Computed values

Calculations on heterosite FePO4 (at a temperature of 600 K) with r²SCAN+U yield a median phonon MFP for thermal transport of 19 nm, a thermal-conductivity-weighted median phonon group velocity of 3.5 km/s and a median lifetime of the phonons responsible for heat conduction of 4.8 ps. Calculations on Cu2Al2Se3S (C2, No. 5) (at a temperature of 300 K) with DFT (r2SCAN) yield a median phonon MFP for thermal transport of 150 nm, a thermal-conductivity-weighted median phonon group velocity of 2.6 km/s and a median lifetime of the phonons responsible for heat conduction of 58 ps. Calculations on BiCrSe3 (P21/m, No. 11) (at a temperature of 600 K) with r²SCAN+rVV10 yield a median phonon MFP for thermal transport of 43 nm, a thermal-conductivity-weighted median phonon group velocity of 1.8 km/s and a median lifetime of the phonons responsible for heat conduction of 21 ps. Calculations on Zn3B7O13F boracite (at a temperature of 300 K) with DFT (r2SCAN) yield a median phonon MFP for thermal transport of 58 nm, a thermal-conductivity-weighted median phonon group velocity of 4.4 km/s and a median lifetime of the phonons responsible for heat conduction of 12 ps. Calculations on hcp Hf (P63/mmc, No. 194) (at a temperature of 300 K) with DFT (r2SCAN) yield a median phonon MFP for thermal transport of 34 nm, a thermal-conductivity-weighted median phonon group velocity of 1.7 km/s and a median lifetime of the phonons responsible for heat conduction of 17 ps. With r²SCAN+rVV10, we obtain for cinnabar (HgS) (P3221, No. 154) (at a temperature of 300 K) a median phonon MFP for thermal transport of 15 nm, a thermal-conductivity-weighted median phonon group velocity of 1.1 km/s and a median lifetime of the phonons responsible for heat conduction of 13 ps. Calculations on SrIn2O4 (Pnma, No. 62) (at a temperature of 600 K) with DFT (r2SCAN) yield a median phonon MFP for thermal transport of 15 nm, a thermal-conductivity-weighted median phonon group velocity of 2.9 km/s and a median lifetime of the phonons responsible for heat conduction of 4.4 ps. Calculations on Cu2HgGeTe3S (Cm, No. 8) (at a temperature of 300 K) with r²SCAN+rVV10 yield a median phonon MFP for thermal transport of 64 nm, a thermal-conductivity-weighted median phonon group velocity of 1.6 km/s and a median lifetime of the phonons responsible for heat conduction of 31 ps. Calculations on Sr2CrN3 (P-1, No. 2) (at a temperature of 600 K) with DFT (r2SCAN) yield a median phonon MFP for thermal transport of 16 nm, a thermal-conductivity-weighted median phonon group velocity of 3.0 km/s and a median lifetime of the phonons responsible for heat conduction of 4.4 ps. With r²SCAN+rVV10, we obtain for InSiTe3 (C2/m, No. 12) (at a temperature of 300 K) a median phonon MFP for thermal transport of 55 nm, a thermal-conductivity-weighted median phonon group velocity of 2.0 km/s and a median lifetime of the phonons responsible for heat conduction of 23 ps. Calculations on K3Bi3HfSe8 (R-3m, No. 166) (at a temperature of 300 K) with r²SCAN+rVV10 yield a median phonon MFP for thermal transport of 13 nm, a thermal-conductivity-weighted median phonon group velocity of 1.6 km/s and a median lifetime of the phonons responsible for heat conduction of 8.2 ps. With DFT (r2SCAN), we obtain for PbAl2O4 (Ama2, No. 40) (at a temperature of 600 K) a median phonon MFP for thermal transport of 0.89 nm, a thermal-conductivity-weighted median phonon group velocity of 2.1 km/s and a median lifetime of the phonons responsible for heat conduction of 0.40 ps.